First-principles data

| formula | space group | system | functional | remark | result |
|---|---|---|---|---|---|
| Al1 F6 In1 Zn1 | Imma | electrons | r2SCAN + SOC | - | thermopower S with 1e+18 carriers/cm³ at 300 K -607 μV/K; thermopower S with 1e+19 carriers/cm³ at 300 K -410 μV/K; thermopower S with 1e+20 carriers/cm³ at 300 K -220 μV/K; thermopower S with 1e+21 carriers/cm³ at 300 K -84 μV/K |
| NaCl-type NdN | - | holes | r2SCAN + SOC | The undoped crystal's own electrons and holes change the coefficient by 10 μV/K or more up to 10¹⁹ per cm³ at 300 K, up to 10²⁰ at 600 K and up to 10²⁰ at 900 K, and the second set's often at heavier doping and lower temperature too. Those values, of which some even have their sign reversed, hang on the gap, and on giving electrons and holes the same relaxation time. r2SCAN usually makes a gap too narrow. In the DFT code and without spin-orbit coupling, HSE06 gives these bands a gap of 0.58 eV | thermopower S with 1e+18 carriers/cm³ at 300 K -37 μV/K; thermopower S with 1e+19 carriers/cm³ at 300 K 257 μV/K; thermopower S with 1e+20 carriers/cm³ at 300 K 162 μV/K; thermopower S with 1e+21 carriers/cm³ at 300 K 72 μV/K |
| hexagonal LaBr3 | - | electrons | HSE06 + SOC | - | thermopower S with 1e+18 carriers/cm³ at 300 K -508 μV/K; thermopower S with 1e+19 carriers/cm³ at 300 K -313 μV/K; thermopower S with 1e+20 carriers/cm³ at 300 K -139 μV/K |
| K1 O2 Sc1 | R-3m | holes | HSE06 + SOC | - | thermopower S with 1e+18 carriers/cm³ at 300 K 650 μV/K; thermopower S with 1e+19 carriers/cm³ at 300 K 453 μV/K; thermopower S with 1e+20 carriers/cm³ at 300 K 268 μV/K; thermopower S with 1e+21 carriers/cm³ at 300 K 127 μV/K |
| O6 P2 Sr1 | P2_1/c | holes | r2SCAN + SOC | The holes are so heavy that they may hop rather than move in bands, which the calculation assumes | thermopower S with 1e+18 carriers/cm³ at 300 K 742 μV/K; thermopower S with 1e+19 carriers/cm³ at 300 K 544 μV/K; thermopower S with 1e+20 carriers/cm³ at 300 K 346 μV/K; thermopower S with 1e+21 carriers/cm³ at 300 K 154 μV/K |
| In6WO12 | R-3 | holes | HSE06 + SOC | The holes are so heavy that they may hop rather than move in bands, which the calculation assumes | thermopower S with 1e+18 carriers/cm³ at 300 K 785 μV/K; thermopower S with 1e+19 carriers/cm³ at 300 K 587 μV/K; thermopower S with 1e+20 carriers/cm³ at 300 K 389 μV/K; thermopower S with 1e+21 carriers/cm³ at 300 K 197 μV/K |
| Cu2 Hg1 S3 Se1 Si1 | Cm | electrons | r2SCAN + SOC | The undoped crystal's own electrons and holes change the coefficient by 10 μV/K or more up to 10¹⁹ per cm³ at 900 K, and the second set's often at heavier doping and lower temperature too. Those values hang on the gap, and on giving electrons and holes the same relaxation time. r2SCAN usually makes a gap too narrow. HSE06 gives these bands a gap of 1.39 eV | thermopower S with 1e+18 carriers/cm³ at 300 K -268 μV/K; thermopower S with 1e+19 carriers/cm³ at 300 K -106 μV/K; thermopower S with 1e+20 carriers/cm³ at 300 K -48 μV/K |
| Al1 Ga1 Sb2 | I-42d | holes | r2SCAN + SOC | The undoped crystal's own electrons and holes change the coefficient by 10 μV/K or more up to 10¹⁸ per cm³ at 900 K, and the second set's often at heavier doping and lower temperature too. Those values hang on the gap, and on giving electrons and holes the same relaxation time. r2SCAN usually makes a gap too narrow. HSE06 gives these bands a gap of 1.23 eV | thermopower S with 1e+18 carriers/cm³ at 300 K 406 μV/K; thermopower S with 1e+19 carriers/cm³ at 300 K 217 μV/K; thermopower S with 1e+20 carriers/cm³ at 300 K 76 μV/K; thermopower S with 1e+21 carriers/cm³ at 300 K 27 μV/K |
| MgCdSeS | R3m | holes | HSE06 + SOC | - | thermopower S with 1e+18 carriers/cm³ at 300 K 475 μV/K; thermopower S with 1e+19 carriers/cm³ at 300 K 282 μV/K; thermopower S with 1e+20 carriers/cm³ at 300 K 118 μV/K; thermopower S with 1e+21 carriers/cm³ at 300 K 44 μV/K |
| Ge4 S3 Se1 | Pm | holes | r2SCAN + SOC | The undoped crystal's own electrons and holes change the coefficient by 10 μV/K or more up to 10¹⁹ per cm³ at 900 K, and the second set's often at heavier doping and lower temperature too. Those values hang on the gap, and on giving electrons and holes the same relaxation time. r2SCAN usually makes a gap too narrow. HSE06 gives these bands a gap of 1.05 eV | thermopower S with 1e+18 carriers/cm³ at 300 K 506 μV/K; thermopower S with 1e+19 carriers/cm³ at 300 K 314 μV/K; thermopower S with 1e+20 carriers/cm³ at 300 K 154 μV/K; thermopower S with 1e+21 carriers/cm³ at 300 K 67 μV/K |
| cubic pyrochlore Bi2Ti2O7 | - | holes | HSE06 + SOC | - | thermopower S with 1e+18 carriers/cm³ at 300 K 824 μV/K; thermopower S with 1e+19 carriers/cm³ at 300 K 626 μV/K; thermopower S with 1e+20 carriers/cm³ at 300 K 427 μV/K; thermopower S with 1e+21 carriers/cm³ at 300 K 230 μV/K |
| As1 B1 F1 H4 N1 O4 | Cc | holes | HSE06 + SOC | The holes are so heavy that they may hop rather than move in bands, which the calculation assumes | thermopower S with 1e+18 carriers/cm³ at 300 K 808 μV/K; thermopower S with 1e+19 carriers/cm³ at 300 K 610 μV/K; thermopower S with 1e+20 carriers/cm³ at 300 K 412 μV/K; thermopower S with 1e+21 carriers/cm³ at 300 K 215 μV/K |
| Al1 Ba2 Te4 | P2_1/m | holes | HSE06 + SOC | - | thermopower S with 1e+18 carriers/cm³ at 300 K 19 μV/K; thermopower S with 1e+19 carriers/cm³ at 300 K 18 μV/K; thermopower S with 1e+20 carriers/cm³ at 300 K -19 μV/K; thermopower S with 1e+21 carriers/cm³ at 300 K 6 μV/K |
| BaCaGa4O8 | Imm2 | holes | r2SCAN + SOC | - | thermopower S with 1e+18 carriers/cm³ at 300 K 670 μV/K; thermopower S with 1e+19 carriers/cm³ at 300 K 472 μV/K; thermopower S with 1e+20 carriers/cm³ at 300 K 277 μV/K; thermopower S with 1e+21 carriers/cm³ at 300 K 109 μV/K |
| O3 Pt1 Zn1 | R-3 | electrons | r2SCAN + SOC | - | thermopower S with 1e+18 carriers/cm³ at 300 K -677 μV/K; thermopower S with 1e+19 carriers/cm³ at 300 K -478 μV/K; thermopower S with 1e+20 carriers/cm³ at 300 K -282 μV/K; thermopower S with 1e+21 carriers/cm³ at 300 K -103 μV/K |
| K1 La1 O3 Pd1 | C2/m | holes | HSE06 + SOC | - | thermopower S with 1e+18 carriers/cm³ at 300 K 733 μV/K; thermopower S with 1e+19 carriers/cm³ at 300 K 535 μV/K; thermopower S with 1e+20 carriers/cm³ at 300 K 339 μV/K; thermopower S with 1e+21 carriers/cm³ at 300 K 159 μV/K |